{"compound": "hexagonal CrVS₄", "space_group": "P6̄m2, hexagonal", "method": "r2SCAN+rVV10", "local magnetic moment on V [μ_B]": 0.90}
{"compound": "monoclinic ZnH₂P₂O₇", "space_group": "C2/c, monoclinic", "method": "r²SCAN", "conduction-band effective mass [m₀]": 0.47}